DFT results

L12 Rh$_3$Nb was studied in r2SCAN, where its formation energy equals -0.57 eV/atom.

Within r2SCAN+rVV10, C9H14AgN5S3 (P63/m) is found to have a calculated least direct gap of 3.43 eV.

GeSiSe$_3$ (C2/m, no. 12) was studied in phonons at Γ and the response to a field (r2SCAN+rVV10), where its static permittivity, as AMSET was given it equals 10.2 and its polar phonon's effective energy equals 28 meV.

Y3RhCu3 (C2/m) was studied in r2SCAN, where its mean Bader charge (Y) equals 1.57 e, its mean Bader charge (Rh) equals -1.47 e and its mean Bader charge (Cu) equals -1.08 e.

Zn$_2$CaSr$_2$ (P4/mbm, no. 127) was studied in r2SCAN, where its plasma frequency equals 3.35 eV, its rms Fermi velocity equals 3.80 ×10⁵ m/s, its resistivity times mean free path equals 17.8 ×10⁻¹⁶ Ω m², its lowest plasma frequency equals 3.33 eV, its highest plasma frequency equals 3.41 eV and its resistivity times mean free path along best axis equals 17.3 ×10⁻¹⁶ Ω m².

Within r2SCAN, In$_2$Sc (I4$_1$/amd, no. 141) is found to have a width of hyperbolic range of 0.00 eV and a mean interband ε2 from 800 to 2500 nm of 45.

MoK$_2$S$_4$ (Pnma, no. 62) was studied in r2SCAN+rVV10, where its energy above hull equals 0.0 meV/atom, its cohesive energy equals 3.99 eV/atom and its density equals 2.63 g/cm³.

SnCoY$_2$O$_6$ (R-3m, no. 166) was studied in r2SCAN+U+rVV10, where its formation energy equals -2.59 eV/atom.

Within r2SCAN, Sr2Pd2Ag3 (C2/m) is found to have an elastic constant (C46) of 7.6 GPa.

Within r2SCAN+rVV10 with HSE06 band edges, an Ag(110)/Ag$_2$BaGeS$_4$(110) Schottky contact, lattice match 2 (remark: this method failed a lab check: a barrier's change between two metals on one substrate) is found to have an electron barrier of 1.11 eV and a hole barrier of 0.518 eV.

CrCuCaSe$_3$ (P2$_1$/m, no. 11) was studied in r2SCAN, where its elastic constant (C11) equals 69.9 GPa, its elastic constant (C12) equals 32.6 GPa, its elastic constant (C13) equals 49.6 GPa, its elastic constant (C22) equals 137 GPa, its elastic constant (C23) equals 35.9 GPa and its elastic constant (C33) equals 105 GPa.

Within r2SCAN, MoNpLi$_2$O$_6$ (R3, no. 146) is found to have an electron mass (in the ab plane) of 4.1 m_e and an electron mass (along c) of 2.1 m_e.

Within r2SCAN+rVV10 with HSE06 band edges, LiO(0001) covered by CaSO$_4$(001) is found to have a valence offset (film less substrate) of -3.18 eV and a conduction offset (film less substrate) of 0.68 eV.

Within r2SCAN+rVV10, BaP$_{15}$ (P-1, no. 2) (300 K) is found to have a frequency below which heat is carried in 100 nm grains (50%) of 64 cm-1 and a frequency below which heat is carried in 100 nm grains (90%) of 184 cm-1.

An As–B defect pair (AsN–BGa) in GaN was studied in HSE06, where its net spin moment (charge +2) equals 0 μB, its net spin moment (charge +1) equals 1 μB and its net spin moment (charge 0) equals 0 μB.

a TiGe$_2$/AlN(0001) Schottky junction was studied in r2SCAN, where its interface energy equals 1.20 J/m².

Dy2B4C (Immm) was studied in r2SCAN, where its mean Bader basin volume (Dy) equals 14.5 Å³, its mean Bader basin volume (B) equals 9.7 Å³ and its mean Bader basin volume (C) equals 13.1 Å³.

Mobile electrons in Ti$_4$CaO$_9$ (P4/n, no. 85) was studied in r2SCAN + SOC, where its highest power factor over relaxation time (300 K) equals 12 ×10¹⁰ W/(m K² s), its highest power factor over relaxation time (600 K) equals 22 ×10¹⁰ W/(m K² s) and its highest power factor over relaxation time (900 K) equals 30 ×10¹⁰ W/(m K² s).

Ag$_2$Au$_3$ (C2/m, no. 12) ((001)-plane biaxial strain: -1.2%) was studied in r2SCAN+rVV10, where its density of states within about 0.2 eV of the Fermi level equals 0.255 states/eV per atom, its energy relative to the unstrained cell equals 1.752 meV/atom and its mean in-plane stress, positive in tension equals -1.382 GPa.

Within r2SCAN, the 151Eu Mössbauer resonance in InHg$_2$Eu (Fm-3m, no. 225) is found to have an isomer shift against EuF3 (Eu) of -9.9 mm/s and a quadrupole coupling (Eu) of 0.05 mm/s.

UPa$_2$K$_3$N$_6$ (C2/m, no. 12) was studied in r2SCAN, where its electron density of states mass equals 11 m_e, its effective density of conduction states at 300 K equals 9.7e+20 per cm³, its distance to the next conduction band of its spin equals 0.00 eV, its hole density of states mass equals 23 m_e, its effective density of valence states at 300 K equals 2.8e+21 per cm³ and its distance to the next valence band of its spin equals 1.13 eV.

PuTlNaF$_6$ (P-31c, no. 163) was studied in r2SCAN+U, where its mean Bader basin volume (Na) equals 8.3 Å³, its mean Bader basin volume (Tl) equals 32.8 Å³, its mean Bader basin volume (Pu) equals 16.7 Å³ and its mean Bader basin volume (F) equals 18.6 Å³.

IrAgKF$_6$ (P312, no. 149) was studied in r2SCAN, where its energy above hull equals 24 meV/atom, its cohesive energy equals 3.72 eV/atom, its density equals 4.74 g/cm³ and its formation energy with spin-orbit coupling equals -1.960 eV/atom.

Within r2SCAN with HSE06 band edges, Er replacing Y (ErY) in YAG (Al$_5$Y$_3$O$_{12}$) (Ia-3d, no. 230) (in the growth regime where the defect forms most readily) is found to have a formation energy with Fermi level in mid gap of 0.11 eV.

FeMnCuS$_4$ (P4$_1$22, no. 91) was studied in r2SCAN, where its electrons per atom (filled shells, Cu 3d) equals 9.6, its band centre from the Fermi level (filled shells, Cu 3d) equals -2.51 eV, its electrons per atom (filled shells, Mn 3d) equals 5.3, its band centre from the Fermi level (filled shells, Mn 3d) equals -3.71 eV, its electrons per atom (filled shells, Fe 3d) equals 6.1 and its band centre from the Fermi level (filled shells, Fe 3d) equals -4.49 eV.

Within r2SCAN, BiRh$_4$La$_2$As$_3$ (P-4m2, no. 115) is found to have a states at the Fermi level of 0.63 per eV per atom.

a-AlSiO$_x$ (Al:Si = 51:49) was studied in r2SCAN (remark: a learned potential made the glass), where its static dielectric constant equals 6.156.

In$_2$CaTe$_4$ (I422, no. 97) was studied in r2SCAN+rVV10, where its field gradient Vzz (Ca) equals 0.24 ×10²¹ V/m², its field gradient's asymmetry (Ca) equals 0.00, its quadrupole coupling size (Ca) equals 0.240 MHz, its highest NQR line (Ca) equals 0.051 MHz, its field gradient Vzz (In) equals 1.88 ×10²¹ V/m² and its field gradient's asymmetry (In) equals 0.28.

Within r2SCAN+rVV10, InK$_6$Te$_4$Cl (P6$_3$mc, no. 186) is found to have an energy above hull of 0.0 meV/atom, a cohesive energy of 2.97 eV/atom, a density of 3.39 g/cm³ and a formation energy with spin-orbit coupling of -1.337 eV/atom.

AlPtO$_2$ (R-3m, no. 166) was studied in r2SCAN, where its formation energy equals -2.20 eV/atom.

Mo$_2$Ca$_2$SrBa$_3$O$_{12}$ (P-4m2, no. 115) was studied in GW (G₀W₀@r2SCAN), where its calculated band gap equals 3.88 eV.

Cr$_4$Al$_3$Mg$_4$AsS$_{16}$ (P2/m, no. 10) was studied in r2SCAN, where its formation energy equals -1.20 eV/atom.